Calculated properties

- NaAlP2Se6 (C2), sheet, 3 layers: HSE06+D3 cleavage energy 0.2 J/m2
- monoclinic HfZr2NbS8 (#12), 2D form, 1 ML: DFT-LDA cleavage energy 0.3 J/m2
- monoclinic TiGeTe6 (#12), 2D form, 1 ML: r2SCAN+D3(BJ) cleavage energy 0.4 J/m2
- Nb3SBr7 (P3m1), sheet, 2 layers: rVV10 cleavage energy 0.4 J/m2
- rhombohedral CrS2 (#160), 2D form, 4-layer stack: rVV10 cleavage energy 0.5 J/m2
- rhombohedral Ag2RhCl6 (#148), 2D form, 1 ML: rVV10 cleavage energy 0.3 J/m2
- rhombohedral Sn2Te2Se (#166), 2D form, 1 ML: rVV10 cleavage energy 0.5 J/m2
- rhombohedral InAlSe3 (#160), 2D form, 1 ML: DFT-LDA cleavage energy 0.2 J/m2
- monoclinic Ti2Sn3SSe9 (#8), 2D form, 2-layer stack: rVV10 cleavage energy 0.4 J/m2
- monoclinic W2S3Te (#10), 2D form, 1 ML: r2SCAN+D3(BJ) cleavage energy 0.5 J/m2
- Hf2VSnS8 (P2/m), sheet, 2 layers: rVV10 cleavage energy 0.4 J/m2
- monoclinic KSnFI2 (#11), 2D form, 1 ML: r2SCAN+D3(BJ) cleavage energy 0.3 J/m2
- orthorhombic WMoS4 (#35), 2D form, 4-layer stack: rVV10 cleavage energy 0.5 J/m2